Simulation summary

According to PBEsol, MgSc$_4$C$_2$S (space group P$\bar{6}$m2, #187) has a conventional cell volume of 136.9 Å³, a number of formula units Z of 1 and a volume per atom of 17.11 Å³. At the r2SCAN level, Ca$_3$HfZn$_{10}$ (space group Immm, #71) shows a conventional cell volume (28 atoms) of 528.1 Å³. At the r2SCAN+SOC level, ZrPdPt7 (space group Fmm2) shows a conventional cell volume (36 atoms) of 563.4 Å³. At the PBE level, La$_2$FeRhO$_6$ (space group P2$_1$/c, #14) shows a conventional cell volume of 250.6 Å³, a number of formula units Z of 2 and a volume per atom of 12.53 Å³. At the r2SCAN level, LaPtCuSn$_2$ (space group P4/nmm, #129) shows a conventional cell volume (10 atoms) of 221.6 Å³ and a volume per atom of 22.16 Å³. At the MACE-MPA-0 (machine-learned potential) level, Hf$_2$VPt (space group P4/mmm, #123) shows a conventional cell volume (4 atoms) of 72.31 Å³. At the PET-OMat-S (machine-learned potential) level, NbNiPd (space group I4mm) shows a conventional cell volume of 88.88 Å³ and a number of formula units Z of 2. According to r2SCAN, B2 VRu has a conventional cell volume of 26.92 Å³ and a number of formula units Z of 1. According to r2SCAN+rVV10, C$_{12}$H$_{20}$Cl$_2$ORuS (space group P$\bar{1}$, #2) has a conventional cell volume (Z = 2) of 703.0 Å³. According to SevenNet-l3i5 (machine-learned potential), CuAu-type NbIr has a conventional cell volume of 32.42 Å³, a number of formula units Z of 1 and a volume per atom of 16.21 Å³. At the r2SCAN+D3 level, B2 Cu1 O4 (space group I4̄2d) shows a conventional cell volume (84 atoms) of 736.7 Å³. At the r2SCAN-L level, Pd$_2$AuSn$_2$ (space group P3m1, #156) shows a conventional cell volume of 100.3 Å³ and a number of atoms in the cell of 5. According to PBEsol, NbPd$_2$ (space group Immm, #71) has a conventional cell volume of 91.42 Å³ and a number of atoms in the cell of 6. At the r2SCAN+U level, Li$_4$CuNi$_3$(PO$_4$)$_4$ (space group Pm, #6) shows a conventional cell volume of 276.1 Å³ and a number of formula units Z of 1. According to MACE-MPA-0+D3(BJ) (machine-learned potential), InAl$_3$P$_3$Sb (space group Pm, #6) has a conventional cell volume (8 atoms) of 186.8 Å³. At the BEEF-vdW level, BaCuSeF (space group P4/nmm, #129) shows a conventional cell volume of 171.8 Å³, a number of formula units Z of 2 and a volume per atom of 21.48 Å³. At the r2SCAN level, Tb$_2$NiSi (space group Amm2, #38) shows a conventional cell volume of 171.0 Å³, a number of atoms in the cell of 8 and a volume per atom of 21.37 Å³. At the HISS level, HfPd$_6$Zn (space group P4/mmm, #123) shows a conventional cell volume (Z = 1) of 122.2 Å³. At the r2SCAN+D3(BJ) level, TiPt$_4$S$_3$Se$_7$ (space group P3m1, #156) shows a conventional cell volume (15 atoms) of 309.1 Å³. According to HSE06, Ba$_2$Ag$_2$O (space group Ibam, #72) has a conventional cell volume (20 atoms) of 648.8 Å³. At the PBEsol level, K$_3$BAsP (space group Cc, #9) shows a conventional cell volume (Z = 4) of 699.6 Å³. According to r2SCAN+rVV10, RbPbBr$_3$ (space group Pnma, #62) has a conventional cell volume of 692.4 Å³ and a number of formula units Z of 4. At the revTPSS level, Sr$_2$CN$_2$F$_2$ (space group P$\bar{3}$m1, #164) shows a conventional cell volume (7 atoms) of 119.6 Å³ and a volume per atom of 17.08 Å³. At the r2SCAN+rVV10 level, BaSnOI$_2$ (space group C2/m, #12) shows a conventional cell volume of 654.6 Å³ and a number of atoms in the cell of 20. At the N12 level, Sc$_2$Cu$_2$Sn (space group P4/mbm, #127) shows a conventional cell volume of 174.9 Å³ and a number of atoms in the cell of 10. At the r2SCAN+rVV10 level, Ga$_2$Se$_5$ (space group C2/m, #12) shows a conventional cell volume of 349.3 Å³ and a number of atoms in the cell of 14. At the SevenNet-0 (machine-learned potential) level, Y$_6$C$_2$NO$_3$ (space group C2/m, #12) shows a conventional cell volume of 363.3 Å³, a number of formula units Z of 2 and a volume per atom of 15.14 Å³. According to PET-OMat-S (machine-learned potential), FeMnSb$_2$O$_8$ (space group Cmmm, #65) has a conventional cell volume (24 atoms) of 280.2 Å³. According to r2SCAN, MgZrRhIn (space group F$\bar{4}$3m, #216) has a conventional cell volume (16 atoms) of 287.4 Å³ and a volume per atom of 17.96 Å³. At the r2SCAN level, PbCaZr$_2$O$_6$ (space group I$\bar{4}$2m, #121) shows a conventional cell volume of 272.9 Å³ and a number of atoms in the cell of 20. At the r2SCAN level, GdSiS$_3$ (space group P2$_1$/c, #14) shows a conventional cell volume (20 atoms) of 433.8 Å³ and a volume per atom of 21.69 Å³. At the PET-OMAD-S (machine-learned potential) level, Al2Si (space group P4/nmm) shows a conventional cell volume of 97.07 Å³ and a number of formula units Z of 2.